SnZnSeTe (Pmn2_1) by rVV10 → volume of the conventional unit cell 245.8 Å³, number of formula units Z 2
AgZn2BS4 (P-42m) by r2SCANh → conventional cell volume 144.2 Å³, number of formula units Z 1
Ta3Nb3W (Cm) by GGA-PBEsol → volume of the unit cell (Z = 2) 241.6 Å³
GeSi7 (Pmm2) by GFN1-xTB (tight binding) → cell volume (8 atoms) 178.2 Å³
NbWO5 (I4mm) by GGA-PBEsol → unit cell volume (14 atoms) 257.5 Å³
Ga2SbAs (Cmmm) by DFT-LDA → cell volume V 426.5 Å³, number of atoms in the cell 16
BaCu2Ga (R-3m) by optB86b-vdW → unit-cell volume (hexagonal axes, 12 atoms) 266.5 Å³
rock-salt TmAs (Fm-3m) by vdW-DF3-opt2 → unit cell volume 184.3 Å³, number of formula units Z 4
CoTi2S4 (C2/m) by GFN1-xTB (tight binding) (remark: doubtful: it relaxed to a cell whose proportions differ from the given one's by over 8%) → unit-cell volume 214.9 Å³, number of atoms in the cell 14
Cs2K2OBr2 (I4/mmm) by HSE → volume of the unit cell (Z = 2) 513.9 Å³
FeNbSe4 (P-6m2) by rev-vdW-DF2 → unit-cell volume (Z = 1) 121.7 Å³
LiInSe2 (R-3m) by r²SCAN → conventional cell volume (hexagonal axes, 12 atoms) 259.1 Å³